Calculated properties

At the PBE0 level, scheelite-type hafnium orthosilicate (space group I41/a, #88) shows a unit cell volume (Z = 4) of 232.6 Å³.
According to DFT (PBE), SnPbSi3CGe4 (space group Cm) has a cell volume (20 atoms) of 445.2 Å³.
At the HSE06 hybrid DFT level, Ti2MnIr2CuGa2 (space group P-4m2, #115) shows a conventional cell volume of 109.0 Å³ and a number of formula units Z of 1.
According to DFT (PBE), Zr3InN4 (space group Pm-3m) has a unit cell volume of 100.2 Å³ and a number of formula units Z of 1.
According to PET-MAD-S 1.6 (machine-learned potential), ordered Cd0.5Hg0.5Se (space group C2, #5) has a cell volume V of 623.5 Å³ and a number of atoms in the cell of 24.
At the r2SCAN meta-GGA level, NiCuBe2 (space group Fm-3m) shows a unit cell volume (16 atoms) of 145.9 Å³.
At the DFT (PBEsol) level, indium monochloride (space group Pm-3m, #221) shows a cell volume (Z = 1) of 51.37 Å³ and a volume per atom of 25.69 Å³.
According to PET-MAD-S 1.6 (machine-learned potential), Pb2CdSnS4 (space group Pmm2, #25) has a cell volume of 196.7 Å³ and a number of atoms in the cell of 8.
At the HSE06 hybrid DFT level, HfMoC (space group Fmmm) shows a unit cell volume (Z = 8) of 309.3 Å³.
At the PET-OMat-S (machine-learned potential) level, CoPt2Ni (space group P4/mmm, #123) shows a unit cell volume (4 atoms) of 53.52 Å³ and a volume per atom of 13.38 Å³.
At the r2SCAN meta-GGA level, Th2Sn (space group I4/mcm, #140) shows a unit cell volume (Z = 4) of 376.1 Å³.
At the r2SCAN meta-GGA level, Ni9Ge4B2 (space group I-42m, #121) shows a cell volume V of 326.1 Å³ and a number of atoms in the cell of 30.
According to r²SCAN+rVV10, KLaTe4 (space group P4/nbm, #125) has a cell volume (Z = 2) of 427.6 Å³.
At the r2SCAN meta-GGA level, Ti2MoBi (space group I4/mmm) shows a unit-cell volume (Z = 4) of 339.8 Å³.
According to SevenNet-l3i5 (machine-learned potential), RhNi3 (space group P63/mmc, #194) has a unit cell volume (Z = 2) of 94.42 Å³.
At the r2SCAN meta-GGA level, silver bismuth disulfide (space group R-3m, #166) shows a unit cell volume (hexagonal axes) of 266.7 Å³ and a number of formula units Z of 3.
According to r²SCAN+rVV10, Hf6CuAg5 (space group Cmm2, #35) has a unit cell volume (24 atoms) of 447.7 Å³.
According to r²SCAN+rVV10, AlHTe (space group I212121, #24) has a volume of the conventional unit cell of 290.9 Å³ and a number of atoms in the cell of 12.
According to MACE-MPA-0 (machine-learned potential), ordered Sr0.5Ca0.5Se2 (space group C2/m, #12) has a volume of the conventional unit cell of 353.2 Å³, a number of atoms in the cell of 12 and a volume per atom of 29.43 Å³.
At the r2SCAN meta-GGA level, SmTh (space group R-3m, #166) shows a volume of the conventional unit cell (hexagonal axes, 6 atoms) of 196.4 Å³.
According to HSE06 hybrid DFT, Cu2GaBS4 (space group I-4, #82) has a unit cell volume (16 atoms) of 263.1 Å³.
According to DFT-LDA, NiSiP (space group F-43m, #216) has a volume of the unit cell (12 atoms) of 157.7 Å³ and a volume per atom of 13.14 Å³.
At the B1WC level, Rb2NaRhF6 (space group Fm-3m) shows a unit-cell volume (Z = 4) of 604.3 Å³.
According to DFT (PBEsol), BaCaOS (space group P63mc) has a unit cell volume of 200.7 Å³ and a number of atoms in the cell of 8.